DFT-r2SCAN predicts that rhombohedral Ca4MgIn3 (R-3m, no. 166) has a volume of the unit cell (hexagonal axes) of 688.8 Å³ and a number of atoms in the cell of 24.
OFR2 gives delta1-molybdenum mononitride a volume of the unit cell (Z = 1) of 20.08 Å³.
r²SCANh gives half-Heusler yttrium platinum antimonide a volume of the unit cell (12 atoms) of 283.6 Å³.
optB88-vdW predicts that trigonal GaScN2 (P3m1, no. 156) has a volume of the unit cell of 52.81 Å³ and a number of formula units Z of 1.
DFT-PBE predicts that cubic BaAlSi (P213, no. 198) has a volume of the unit cell (12 atoms) of 338.0 Å³.
SCAN+rVV10 gives rock-salt cesium bromide a volume of the unit cell of 377.1 Å³ and a number of formula units Z of 4.
DFT-r2SCAN predicts that PdSi4 (Ccce) has a volume of the unit cell (Z = 4) of 305.2 Å³ and a volume per atom of 15.26 Å³.
r²SCAN+rVV10 predicts that orthorhombic CsK2Pd4Sn2 (Fmm2, no. 42) has a volume of the unit cell of 1279 Å³ and a number of atoms in the cell of 36.
DFT-r2SCAN predicts that CsCl-type LiAg (Pm-3m, no. 221) has a volume of the unit cell of 31.09 Å³ and a number of formula units Z of 1.
DFT-r2SCAN predicts that tetragonal Pa2GeAsTe2 (P42/mmc, no. 131) has a volume of the unit cell of 305.2 Å³, a number of formula units Z of 2 and a volume per atom of 25.43 Å³.
DFT-HSE06 gives monoclinic Ga3P2Sb (Cm, no. 8) a volume of the unit cell of 552.8 Å³ and a number of atoms in the cell of 24.
DFT-PBEsol gives tetragonal BaMgAsF (P4/nmm, no. 129) a volume of the unit cell of 180.3 Å³ and a number of atoms in the cell of 8.
rev-vdW-DF2 predicts that orthorhombic tin selenide (Cmc21, no. 36) has a volume of the unit cell (8 atoms) of 217.7 Å³.
DFT-PBE predicts that cubic Ca4Mg3PbGe4 (P-43m, no. 215) has a volume of the unit cell (Z = 1) of 327.1 Å³ and a volume per atom of 27.26 Å³.
DFT-PBEsol gives rhombohedral TiCrO3 (R3c, no. 161) a volume of the unit cell (hexagonal axes, 30 atoms) of 290.9 Å³ and a volume per atom of 9.697 Å³.
r²SCAN+rVV10 gives tetragonal BaCu2Se2 (I4/mmm, no. 139) a volume of the unit cell (10 atoms) of 211.1 Å³ and a volume per atom of 21.11 Å³.